First-principles data

* Rb2Ag2CaBr6 in C2/m: r2SCAN+rVV10 distance to the next valence band 0.09 eV
* BaLa2F8 in C2/m: r2SCAN distance to the next valence band 0.02 eV
* NaCuZr₂Se₅ in Cmcm: r2SCAN distance to the next valence band 0.19 eV
* HfNb₆Cl₁₈ in R3̄: r2SCAN+rVV10 distance to the next valence band 1.11 eV